Computed values

orthorhombic perovskite-structured LaGaO$_3$(100) covered by Ni(111) was studied in r²SCAN+rVV10, where its interfacial separation equals 1.26 Å.

Within PBEsol+DMFT, tetragonal yttrium nickel oxide YNiO$_2$ (P4/mmm) (keeping the LaNiO$_2$ lattice) is found to have a maximum dynamically screened moment of a d shell in the paramagnetic state of 0.780 μ_B and a highest instantaneous on-site magnetic moment of the d electrons of 1.081 μ_B.

monoclinic Y$_2$Fe$_3$Sn$_5$ intermetallic (C2/m) was studied in r2SCAN, where its magnetization M equals 0.00 Bohr magnetons per atom.

Within r²SCAN+rVV10, Cl₅K₂Pr (Pnma) is found to have a number of electrons in occupied 3p states per K atom of 6.0, an occupied K 3p band centre relative to the VBM of -10.96 eV, a number of electrons in occupied 5d states per Pr atom of 1.6, a number of electrons in occupied 3p states per Cl atom of 5.6 and an occupied Cl 3p band centre relative to the VBM of -1.07 eV.

A random alloy of Ni0.5Fe1.5GeO4 (Fd-3m) was studied in r²SCAN+U, where its formation enthalpy equals -1.68 eV/atom.

Within r²SCAN, against HSE06's band edges, a fluorine interstitial in orthorhombic calcium gallium oxide Ca$_5$Ga$_6$O$_{14}$ (Cmc2$_1$) is found to have an E$_A$ − E$_V$ of 2.03 eV and a depth ΔE of the deepest defect level from the closer of E$_c$ and E$_v$ of 2.03 eV.

Within r²SCAN+rVV10, monoclinic manganese platinum selenide Mn$_2$PtSe$_6$ (C2/m) is found to have an average Bader volume of Mn of 10.2 Å³, an average Bader volume of Pt of 17.2 Å³ and an average Bader volume of Se of 26.8 Å³.

EuH₆IrK (F4̄3m) was studied in r2SCAN, where its calculated bandgap energy equals 0.40 eV.

Within r2SCAN, tetragonal MgCu$_4$Zn$_2$ intermetallic (I4/mmm) is found to have a mean atomic volume of 13.5 Å^3/atom.

Electrons in the conduction band of tetragonal mercury aluminum telluride HgAl$_2$Te$_4$ (I$\bar{4}$) was studied in HSE06 + SOC, where its Seebeck coefficient α for a doping density of 1e+18/cm³ at 300 K equals -426 μV/K, its Seebeck coefficient α for a doping density of 1e+19/cm³ at 300 K equals -236 μV/K, its Seebeck coefficient α for a doping density of 1e+20/cm³ at 300 K equals -88 μV/K and its Seebeck coefficient α for a doping density of 1e+21/cm³ at 300 K equals -22 μV/K.

hexagonal Zr$_5$ZnBi$_3$ intermetallic (P6$_3$/mcm) was studied in r2SCAN, where its DOS(E$_F$) equals 0.44 per eV per atom.

orthorhombic MgPdCuAu intermetallic (Pmmm) was studied in r2SCAN, where its formation enthalpy equals -0.45 eV/atom.